compound & space group & theory & result \\
\hline
Ti-Fe-Ni compound Ti8Fe3Ni & P422, #89 & mBEEF & unit cell volume (12 atoms) 176.0 Å³; volume per atom 14.67 Å³ \\
rubidium strontium zinc chloride (RbSrZnCl5) & C2/c, #15 & r²SCAN+rVV10 & unit cell volume 1003 Å³; number of atoms in the cell 32 \\
Ag5SbS4Cl2 & Amm2, #38 & r²SCAN & conventional cell volume 553.7 Å³; number of formula units Z 2 \\
rock-salt caesium chloride & Fm-3m, #225 & PBEsol+D3(BJ) & unit cell volume 311.2 Å³; number of formula units Z 4 \\
Nb-W-Co-Al compound Nb3WCo8Al4 & Pm-3m, #221 & MACE-MPA-0 (machine-learned potential) & conventional cell volume (Z = 1) 206.0 Å³ \\
niobium vanadium carbide (NbVC2) & R-3m, #166 & GGA-PBE & cell volume V (hexagonal axes) 122.1 Å³; number of atoms in the cell 12 \\
calcium indium tin hydride (CaInSnH) & P3m1, #156 & optB88-vdW & cell volume (4 atoms) 92.09 Å³; volume per atom 23.02 Å³ \\
Mg4SiGe & P4/mmm, #123 & GGA-PBE & cell volume 132.5 Å³; number of formula units Z 1 \\
Al4SeS3 & P-6m2 & RPBE+D3 & cell volume V 364.9 Å³; number of formula units Z 2 \\
Fe-Co-Ni compound Fe14CoNi & Pm-3m, #221 & GGA-PBE & volume of the conventional unit cell (Z = 1) 184.0 Å³ \\
strontium platinum phosphide (SrPt4P6) & C2/c, #15 & r²SCAN & unit cell volume (Z = 4) 764.4 Å³ \\
molybdenum ruthenium silicide (MoRuSi) & P-6m2, #187 & mBEEF & unit cell volume (3 atoms) 40.81 Å³; volume per atom 13.60 Å³ \\
Sc-Hg-Ga-Al compound ScHgGaAl & Pmmm, #47 & HISS & unit cell volume (Z = 1) 73.43 Å³ \\
CSi7 & P-4m2, #115 & LDA & cell volume V 136.9 Å³; number of atoms in the cell 8 \\
Fe6GaSn & P-6m2 & GGA-PBE & unit cell volume 104.5 Å³; number of atoms in the cell 8 \\
Co2Pd3ZnAl3 & I4mm & r²SCAN & volume of the conventional unit cell 239.9 Å³; number of formula units Z 2; volume per atom 13.33 Å³ \\